Computed values

* CaMg14MnO16 in P4/mmm: r2SCAN+U electrons per atom (filled shells, Mn 3d) 5.2, band centre from the valence band top (filled shells, Mn 3d) -2.49 eV, electrons per atom (filled shells, O 2p) 5.5, band centre from the valence band top (filled shells, O 2p) -3.74 eV
* ordered VI1.5Br1.5 in Pm: r2SCAN+U+rVV10 electrons per atom (filled shells, V 3d) 3.5, band centre from the valence band top (filled shells, V 3d) -1.87 eV, electrons per atom (filled shells, I 5p) 5.2, band centre from the valence band top (filled shells, I 5p) -1.75 eV, electrons per atom (filled shells, Br 4p) 5.4, band centre from the valence band top (filled shells, Br 4p) -2.46 eV
* Cl6CuK2Rh in Fm-3m: DFT (r2SCAN) electrons per atom (filled shells, K 3p) 6.0, band centre from the valence band top (filled shells, K 3p) -12.64 eV, electrons per atom (filled shells, Cu 3d) 9.7, band centre from the valence band top (filled shells, Cu 3d) -1.03 eV, electrons per atom (filled shells, Rh 4d) 7.7, band centre from the valence band top (filled shells, Rh 4d) -1.93 eV
* Cu2Ni5Sb in I4/mmm: DFT (r2SCAN) electrons per atom (filled shells, Ni 3d) 9.0, band centre from the Fermi level (filled shells, Ni 3d) -1.77 eV, electrons per atom (filled shells, Cu 3d) 9.7, band centre from the Fermi level (filled shells, Cu 3d) -2.92 eV, electrons per atom (filled shells, Sb 5s) 1.6, band centre from the Fermi level (filled shells, Sb 5s) -11.09 eV
* AlGaZn in Amm2: DFT (r2SCAN) electrons per atom (filled shells, Al 3p) 2.4, band centre from the Fermi level (filled shells, Al 3p) -4.70 eV
* LaMg4Zn8 in I4/mmm: DFT (r2SCAN) electrons per atom (filled shells, La 5d) 3.5, band centre from the Fermi level (filled shells, La 5d) -1.97 eV, electrons per atom (filled shells, La 4f) 0.2, band centre from the Fermi level (filled shells, La 4f) -1.45 eV, electrons per atom (filled shells, Zn 3d) 10, band centre from the Fermi level (filled shells, Zn 3d) -7.69 eV
* HfPdZn in P-62m: DFT (r2SCAN) electrons per atom (filled shells, Hf 5d) 3.2, band centre from the Fermi level (filled shells, Hf 5d) -2.47 eV, electrons per atom (filled shells, Pd 4d) 9.2, band centre from the Fermi level (filled shells, Pd 4d) -4.01 eV, electrons per atom (filled shells, Zn 3d) 9.9, band centre from the Fermi level (filled shells, Zn 3d) -7.33 eV
* AgI6Np in C2/m: r2SCAN+rVV10 electrons per atom (filled shells, Ag 4d) 9.7, band centre from the Fermi level (filled shells, Ag 4d) -3.83 eV, electrons per atom (filled shells, Np 6d) 2.3, electrons per atom (filled shells, Np 5f) 4.0, band centre from the Fermi level (filled shells, Np 5f) -1.04 eV, electrons per atom (filled shells, I 5p) 5.2